Calculated properties

Calculations on RbYCdCl<sub>6</sub> in P-31c with HSE06 yield a calculated E<sub>gap</sub> of 5.7 eV.
Experiment gives EuO (Fm-3m) an optical gap of 1.12 eV (fcc, 4f7 to 5d t2g gap). With r2SCAN, we obtain for EuO (europium(II) oxide) in Fm-3m a calculated E<sub>gap</sub> of 0.0 eV.
With r2SCAN, we obtain for Pt<sub>6</sub>ZnGa<sub>8</sub> in R-3 a shear elastic modulus of 49.9 GPa, a Young's modulus (Y) of 135 GPa, a Poisson's ratio of 0.36, a mass per unit volume of 12.2 g/cm³, a bulk modulus B of 157 GPa and a Ranganathan–Ostoja-Starzewski anisotropy index of 0.15.
Calculations on ScRuC<sub>2</sub> in P4/nmm (with the lattice vectors of ScFeC<sub>2</sub>) with mBEEF yield a DOS near E<sub>F</sub> (about ±0.2 eV) of 0.391 states/eV per atom.
Calculations on LiB<sub>15</sub> in Imma with r2SCAN yield a CIELAB lightness of 61, an a* coordinate in CIELAB color space of 2, a CIELAB b* (+ yellow, − blue) of -2 and a CIELAB chroma of 3.
Calculations on W8Al3B in P422 with HSE06 yield a lowest zone-center optical phonon frequency (negative if imaginary) of 82.81 cm^-1.
Calculations on NaBi<sub>5</sub>Ta<sub>4</sub>O<sub>18</sub> in Cm with r2SCAN yield a main component V<sub>zz</sub> of the EFG tensor at Na of -0.47 ×10²¹ V/m², a η<sub>Q</sub>(Na) of 0.18, a magnitude of C<sub>Q</sub>(Na) of 1.18 MHz and a Na NQR frequency ν<sub>NQR</sub> (highest line) of 0.595 MHz.
Calculations on CaZnO<sub>2</sub> in Pnma with r2SCAN+D3(BJ)-ATM yield a calculated minimum vertical band gap of 2.723 eV.
With r2SCAN, we obtain for TiCoRuZn in P4mm a number of electrons in occupied 3d states per Zn atom of 9.9 and an E<sub>F</sub>-referenced center of mass of the occupied Zn 3d partial DOS of -7.10 eV.
With vdW-DF3-opt2, we obtain for NaHTe in P21/m a lowest zone-center optical phonon frequency (negative if imaginary) of -128.7 cm^-1.
With r2SCAN, we obtain for TiSe (titanium monoselenide) in P4/mmm a bulk modulus B<sub>0</sub> of 124 GPa.
With r2SCAN, we obtain for NdGeF in Cmcm (remark: 4f moments left out) a magnetic moment per atom of 0.0 μB/atom.
Calculations on Ba<sub>2</sub>YScTe<sub>5</sub> in Cmc2<sub>1</sub> with r2SCAN+rVV10 yield a distance to the convex hull of 44 meV per atom, a crystal binding energy relative to isolated atoms of 4.63 eV per atom, a mass per unit volume of 5.42 g/cm³ and an energy of formation including the spin-orbit interaction of -1.785 eV per atom.
With HSE06 with spin–orbit coupling, we obtain for CaZnPb in P6<sub>3</sub>mc a Seebeck coefficient at zero doping and T = 300 K of -23 μV K⁻¹, a Seebeck coefficient at zero doping and T = 600 K of -42 μV K⁻¹ and a Seebeck coefficient at zero doping and T = 900 K of -55 μV K⁻¹.
Calculations on an arsenic atom occupying a silicon lattice site (AsSi) in Ru<sub>2</sub>Si<sub>3</sub> (ruthenium sesquisilicide) in Pbcn (8d: 0.13, 0.4, 0.4) with r2SCAN with HSE06 band edges (remark: further charges may be stable) yield a trap level E<sub>t</sub> − E<sub>v</sub> (0/+) of 1.09 eV and a trap depth E<sub>c</sub> − E<sub>t</sub> (0/+) of 0.01 eV.
Calculations on melt-quenched amorphous Sn<sub>15.9</sub>Ge<sub>8.9</sub>W<sub>5.4</sub>Al<sub>1.6</sub>O<sub>68.2</sub> with r2SCAN+rVV10 (remark: a learned potential made the glass) yield an optical dielectric constant of 3.77 and a relative permittivity ε<sub>r</sub> (static) of 11.7.